Simulation summary

According to PBEsol, Ru₈OsAs₆ (space group R-3) has a cell volume (hexagonal axes) of 675.3 Å³ and a number of atoms in the cell of 45.
At the r2SCAN level, Ni4PdInP (space group P4/mmm) shows a cell volume of 89.88 Å³ and a number of atoms in the cell of 7.
According to RPBE, Ta₂NaKO₆ (space group P4/mmm) has a cell volume of 130.2 Å³ and a number of formula units Z of 1.
At the PET-OMat-S (machine-learned potential) level, Al₅PtNi₂CoRu (space group Amm2) shows a cell volume (20 atoms) of 256.6 Å³ and a volume per atom of 12.83 Å³.
At the PBEsol level, MoCaSe₄ (space group I4₁/a) shows a cell volume (24 atoms) of 637.6 Å³.
According to PBE+D3, Sr(NO3)2 (space group Pa-3) has a cell volume (Z = 4) of 479.5 Å³.
According to HSE06, BiLuO₃ (space group R-3) has a cell volume (hexagonal axes) of 451.8 Å³ and a number of formula units Z of 6.
At the r2SCAN level, Ga₂CuS₃Br (space group Cm) shows a cell volume of 303.0 Å³ and a number of atoms in the cell of 14.
According to r2SCAN+U, CoBeF₄ (space group I-4) has a cell volume of 196.9 Å³ and a number of atoms in the cell of 12.
At the PBEsol level, Ir₂NiSi₂ (space group P-3m1) shows a cell volume of 66.60 Å³, a number of atoms in the cell of 5 and a volume per atom of 13.32 Å³.
According to r2SCAN, NbTaB (space group Cmcm) has a cell volume of 164.0 Å³, a number of atoms in the cell of 12 and a volume per atom of 13.67 Å³.
According to r2SCAN, Th₄Sb₃Te (space group Cmmm) has a cell volume (16 atoms) of 515.4 Å³.
According to r2SCAN, ReCs₂Br₆ (space group Fm-3m) has a cell volume of 1276 Å³ and a number of atoms in the cell of 36.
According to PBE, NbCs₂PAs (space group Immm) has a cell volume (10 atoms) of 381.3 Å³ and a volume per atom of 38.13 Å³.
According to PBEsol, LaI₃ (space group Cmcm) has a cell volume (16 atoms) of 614.7 Å³.
According to r2SCAN, Ca₃N (space group C2/m) has a cell volume of 439.2 Å³ and a number of formula units Z of 4.
At the SevenNet-0 (machine-learned potential) level, Sr5Ag (space group P4/mmm) shows a cell volume (Z = 1) of 276.9 Å³.
At the PBEsol level, HgMg₃S₄ (space group Cmmm) shows a cell volume (16 atoms) of 293.3 Å³.
According to r2SCAN+U, CrCu₆O₈ (space group Fm-3m) has a cell volume (Z = 4) of 736.2 Å³.
At the r2SCAN level, CsClF (space group I4/mmm) shows a cell volume (12 atoms) of 344.9 Å³ and a volume per atom of 28.74 Å³.
According to PBEsol, Ca₂SrO₃ (space group Immm) has a cell volume of 186.1 Å³, a number of atoms in the cell of 12 and a volume per atom of 15.51 Å³.
At the optB88-vdW level, TiTa₂N₃ (space group P-6) shows a cell volume (6 atoms) of 66.91 Å³.
At the PBEsol level, SnMgN₂ (space group R3m) shows a cell volume (hexagonal axes, Z = 3) of 168.9 Å³ and a volume per atom of 14.07 Å³.
At the r2SCAN level, In₂Zn₂Ca₃ (space group Cmmm) shows a cell volume of 356.2 Å³, a number of formula units Z of 2 and a volume per atom of 25.44 Å³.
According to r2SCAN+U, Ti₂BeO₃ (space group P-62m) has a cell volume of 59.16 Å³, a number of formula units Z of 1 and a volume per atom of 9.860 Å³.
According to PBEsol, CsKNb2O6 (space group Amm2) has a cell volume of 275.7 Å³ and a number of formula units Z of 2.
According to MACE-MPA-0 (machine-learned potential), TaScCO (space group P-6m2) has a cell volume of 90.37 Å³, a number of atoms in the cell of 8 and a volume per atom of 11.30 Å³.
At the optB88-vdW level, Ni₃Mo (space group Pm-3n) shows a cell volume of 96.91 Å³, a number of formula units Z of 2 and a volume per atom of 12.11 Å³.
According to PBEsol, InNaTe₂ (space group I4/mcm) has a cell volume (16 atoms) of 481.2 Å³ and a volume per atom of 30.07 Å³.
At the r2SCAN level, Pt₂YLi (space group Fm-3m) shows a cell volume of 285.9 Å³, a number of formula units Z of 4 and a volume per atom of 17.87 Å³.
At the PBEsol+D3 level, LiNaS₂ (space group P3m1) shows a cell volume of 147.7 Å³ and a number of atoms in the cell of 8.
At the PBEsol level, AgAu (space group Pmmn) shows a cell volume (Z = 2) of 67.09 Å³.